Calculated properties

Crystal, Space group, Method, Remark, Result
VB (vanadium boride), "I41/amd, no. 141", MACE-MPA-0 (machine-learned potential), -, unit cell volume (16 atoms) 145.2 Å³
ZnInAsTe, "R3m, no. 160", r2SCAN+rVV10, -, unit cell volume (hexagonal axes) 338.2 Å³; number of atoms in the cell 12
MnFe2F8 (manganese iron fluoride), "I-42m, no. 121", DFT (PBEsol), not the ground state, volume of the unit cell (Z = 2) 244.6 Å³
LaPdSb2 (lanthanum palladium antimonide), "P4/nmm, no. 129", DFT (r2SCAN), -, unit cell volume 208.3 Å³; number of atoms in the cell 8; volume per atom 26.04 Å³
YNiP (yttrium nickel phosphide), "P63/mmc, no. 194", DFT (LDA), -, unit-cell volume 95.78 Å³; number of atoms in the cell 6
Be2HgZn2Te5 (beryllium mercury zinc telluride), "I-4m2, no. 119", DFT (PBEsol), -, volume of the unit cell 534.7 Å³; number of atoms in the cell 20
LaAlO3, Imma, r2SCAN+D3(BJ)-ATM, -, volume of the unit cell 216.6 Å³; number of atoms in the cell 20
In4GeSb2Te, "I-42m, no. 121", r2SCAN+rVV10, -, conventional cell volume (16 atoms) 535.4 Å³; volume per atom 33.46 Å³
Nb-Cu compound NbCu7, "Fm-3m, no. 225", PET-OMat-S (machine-learned potential), -, cell volume 415.8 Å³; number of formula units Z 4
MgAgAs-type HfNiSn, -, PET-OMAD-S (machine-learned potential), -, volume of the conventional unit cell (12 atoms) 220.6 Å³
Ta-Ir-Al compound TaIrAl2, "I-4m2, no. 119", DFT (PBEsol), -, unit cell volume (8 atoms) 120.9 Å³
Pd-Cu-Zn compound Pd2Cu2Zn3, "C2/m, no. 12", DFT (r2SCAN), -, volume of the conventional unit cell 185.6 Å³; number of formula units Z 2
YAg, Pm-3m, DFT (r2SCAN), -, unit cell volume (Z = 1) 47.64 Å³
MgK2ZnF6 (magnesium potassium zinc fluoride), "Fm-3m, no. 225", PBEsol+D3(BJ), -, cell volume V 508.1 Å³; number of formula units Z 4
BaZn(SeO4)2, "R-3, no. 148", DFT (r2SCAN), -, unit cell volume (hexagonal axes) 495.7 Å³; number of formula units Z 3; volume per atom 13.77 Å³
LaZrPb, P4/nmm, vdW-DF3-opt1, -, volume of the conventional unit cell (Z = 2) 172.8 Å³